Computed values

1. Cr₂Rh₃Ir₃ [P6̄m2, no. 187]: r2SCAN meta-GGA elastic constant C11 502 GPa, elastic constant C12 165 GPa, elastic constant C13 144 GPa, elastic constant C33 493 GPa, elastic constant C44 100 GPa
2. Ti2VPtC [P4/mmm]: r2SCAN meta-GGA elastic constant C11 396 GPa, elastic constant C12 97.6 GPa, elastic constant C13 105 GPa, elastic constant C33 417 GPa, elastic constant C44 75.3 GPa, elastic constant C66 118 GPa
3. ordered Sn₀.₁₂₅Ge₀.₈₇₅Te [R3m, no. 160]: r²SCAN+rVV10 elastic constant C11 94.9 GPa, elastic constant C12 18.7 GPa, elastic constant C13 21.0 GPa, elastic constant C33 38.2 GPa, elastic constant C44 33.1 GPa, elastic constant C14 -20.1 GPa
4. Ca₂Rh₄InSb₃ [P4̄m2, no. 115]: r2SCAN meta-GGA elastic constant C11 137 GPa, elastic constant C12 79.3 GPa, elastic constant C13 100 GPa, elastic constant C33 167 GPa, elastic constant C44 33.0 GPa, elastic constant C66 38.2 GPa
5. YHf₂Ir₂ [I4/mmm, no. 139]: r2SCAN meta-GGA elastic constant C11 192 GPa, elastic constant C12 122 GPa, elastic constant C13 122 GPa, elastic constant C33 225 GPa, elastic constant C44 22.9 GPa, elastic constant C66 64.2 GPa
6. BaZn(CN2)2 [Pbca]: r2SCAN meta-GGA elastic constant C44 26.0 GPa, elastic constant C55 25.8 GPa, elastic constant C66 20.1 GPa
7. Ir₆Al₂B [Fm3̄m, no. 225]: r2SCAN meta-GGA elastic constant C11 455 GPa, elastic constant C12 210 GPa, elastic constant C44 148 GPa
8. LiCrP2O7 [P21]: r²SCAN+U elastic constant C44 70.5 GPa, elastic constant C55 49.2 GPa, elastic constant C66 78.1 GPa, elastic constant C15 -28.9 GPa, elastic constant C25 -25.8 GPa, elastic constant C35 -24.7 GPa
9. Pt₂AgIn₄ [R3̄m, no. 166]: r2SCAN meta-GGA elastic constant C11 98.7 GPa, elastic constant C12 72.5 GPa, elastic constant C13 67.7 GPa, elastic constant C33 144 GPa, elastic constant C44 24.3 GPa, elastic constant C14 -2.5 GPa
10. Na₅LuW₄O₁₆ [I4₁/a, no. 88]: r2SCAN meta-GGA elastic constant C11 96.1 GPa, elastic constant C12 39.9 GPa, elastic constant C13 41.4 GPa, elastic constant C33 81.8 GPa, elastic constant C44 22.8 GPa, elastic constant C66 23.1 GPa
11. Ti₂PtGa [P4/mmm, no. 123]: r2SCAN meta-GGA elastic constant C11 187 GPa, elastic constant C12 144 GPa, elastic constant C13 141 GPa, elastic constant C33 228 GPa, elastic constant C44 91.8 GPa, elastic constant C66 78.5 GPa
12. Ta₄Nb₇ [P1̄, no. 2]: r2SCAN meta-GGA elastic constant C11 238 GPa, elastic constant C12 157 GPa, elastic constant C13 156 GPa, elastic constant C22 241 GPa, elastic constant C23 158 GPa, elastic constant C33 241 GPa